DFT results

With r2SCAN, harmonic, we obtain for AsCs5Mo4O16 (space group P-1) an upper edge divided by lower edge of the lowest-frequency gap in the r2SCAN phonon spectrum (set to 1 without a gap) of 1.06, a r2SCAN zero-point vibrational energy of 59.1 meV/atom and a r2SCAN vibrational entropy at 298 K of 788 J/(mol K).
With r2SCAN+rVV10, harmonic, we obtain for BaGeAs2 (space group I-42d) an upper edge divided by lower edge of the lowest-frequency gap in the r2SCAN phonon spectrum (set to 1 without a gap) of 1.06, a r2SCAN zero-point vibrational energy of 25.2 meV/atom and a r2SCAN vibrational entropy at 298 K of 163.2 J/(mol K).